First-principles data

formula  space group  method  result
Si₅Sn  I4̄m2  GFN1-xTB (tight binding)  conventional cell volume (Z = 2) 280.7 Å³
Sr₂ZrSnO₆  P4/mmm  SevenNet-l3i5 (machine-learned potential)  unit cell volume 143.3 Å³; number of atoms in the cell 10
TiTaV₂C₄  C2/m  PET-OMat-S (machine-learned potential)  unit cell volume (Z = 2) 158.0 Å³
RbKPtC2  P3m1  r²SCAN  cell volume V 125.5 Å³; number of atoms in the cell 5
NaLi2NbO4  I-42m  HSE  cell volume V (16 atoms) 194.7 Å³
Nd₁₀CrGe₂Si₃  Fmm2  GGA-PBE  conventional cell volume (Z = 4) 1731 Å³
SrMgZnAl2  Imm2  DFT-LDA  volume of the conventional unit cell 215.1 Å³; number of formula units Z 2
CdGeH3F3  Pmmm  GGA-PBEsol  cell volume (8 atoms) 115.4 Å³